compound & space group & theory & remark & result \\
\hline
BaCu$_{2}$F$_{8}$ & C2, #5 & r2SCAN & signs depend on the cell's orientation & nonlinear optical coefficient d$_{22}$ 20.4 pm/V; nonlinear optical coefficient d$_{16}$ -2.09 pm/V; nonlinear optical coefficient d$_{14}$ 1.29 pm/V; nonlinear optical coefficient d$_{23}$ 0.97 pm/V \\
Cu$_{2}$BeGeS$_{4}$ & I$\bar{4}$2m, #121 & r2SCAN & signs depend on the cell's orientation & nonlinear optical coefficient d$_{14}$ 18.1 pm/V \\
SrPdTeO$_{6}$ & P312, #149 & r2SCAN & signs depend on the cell's orientation & nonlinear optical coefficient d$_{22}$ 11.2 pm/V \\
SrAg$_{2}$SnSeS$_{3}$ & P1, #1 & r2SCAN & signs depend on the cell's orientation & nonlinear optical coefficient d$_{13}$ 1.59 pm/V; nonlinear optical coefficient d$_{31}$ 1.51 pm/V; nonlinear optical coefficient d$_{32}$ 1.50 pm/V; nonlinear optical coefficient d$_{16}$ 0.41 pm/V \\
HfZrON$_{2}$ & I4mm, #107 & r2SCAN & signs depend on the cell's orientation & nonlinear optical coefficient d$_{31}$ 2.78 pm/V; nonlinear optical coefficient d$_{33}$ -2.14 pm/V \\
MgHg$_{2}$Se$_{2}$S & Cmc2$_{1}$, #36 & r2SCAN & signs depend on the cell's orientation & nonlinear optical coefficient d$_{33}$ 47.7 pm/V; nonlinear optical coefficient d$_{32}$ -31.4 pm/V; nonlinear optical coefficient d$_{31}$ -27.5 pm/V \\
In$_{5}$P$_{3}$S$_{3}$ & Pmm2, #25 & r2SCAN & signs depend on the cell's orientation & nonlinear optical coefficient d$_{31}$ 39.6 pm/V; nonlinear optical coefficient d$_{32}$ -32.1 pm/V; nonlinear optical coefficient d$_{33}$ 6.08 pm/V \\
ZnGaAlTe$_{2}$Se$_{2}$ & P1, #1 & r2SCAN & signs depend on the cell's orientation & nonlinear optical coefficient d$_{14}$ -43.5 pm/V; nonlinear optical coefficient d$_{23}$ -8.10 pm/V; nonlinear optical coefficient d$_{32}$ 7.86 pm/V; nonlinear optical coefficient d$_{22}$ -7.34 pm/V; nonlinear optical coefficient d$_{31}$ -5.67 pm/V; nonlinear optical coefficient d$_{11}$ -5.59 pm/V \\
MgGaAlSe4 & I-4 & r2SCAN & signs depend on the cell's orientation & nonlinear optical coefficient d$_{14}$ 17.3 pm/V; nonlinear optical coefficient d$_{31}$ -1.91 pm/V \\
cubic CsLiMoO$_{4}$ & - & r2SCAN & signs depend on the cell's orientation & nonlinear optical coefficient d$_{14}$ -1.36 pm/V \\
Sr$_{4}$Sn$_{4}$O$_{11}$ & P1, #1 & r2SCAN & signs depend on the cell's orientation & nonlinear optical coefficient d$_{23}$ 2.34 pm/V; nonlinear optical coefficient d$_{13}$ -1.80 pm/V; nonlinear optical coefficient d$_{14}$ 0.83 pm/V; nonlinear optical coefficient d$_{32}$ -0.50 pm/V \\
Ag3AsS3 & R3c & r2SCAN & signs depend on the cell's orientation & nonlinear optical coefficient d$_{33}$ 18.1 pm/V; nonlinear optical coefficient d$_{22}$ -12.9 pm/V; nonlinear optical coefficient d$_{31}$ -11.2 pm/V \\
AlVO$_{4}$ & P6$_{3}$mc, #186 & r2SCAN & signs depend on the cell's orientation & nonlinear optical coefficient d$_{33}$ -3.09 pm/V; nonlinear optical coefficient d$_{31}$ 1.75 pm/V \\
C5H9DyN2O8 & C2221 & r2SCAN & signs depend on the cell's orientation & nonlinear optical coefficient d$_{14}$ -0.29 pm/V \\
CaAu$_{2}$GeSe$_{2}$S$_{2}$ & C2, #5 & r2SCAN & signs depend on the cell's orientation & nonlinear optical coefficient d$_{16}$ -17.1 pm/V; nonlinear optical coefficient d$_{23}$ 10.1 pm/V; nonlinear optical coefficient d$_{22}$ -5.17 pm/V; nonlinear optical coefficient d$_{14}$ 0.80 pm/V \\
W$_{2}$MoSe$_{4}$S$_{2}$ & P3m1, #156 & r2SCAN & signs depend on the cell's orientation & nonlinear optical coefficient d$_{33}$ -6.27 pm/V; nonlinear optical coefficient d$_{22}$ -6.18 pm/V; nonlinear optical coefficient d$_{31}$ 1.98 pm/V \\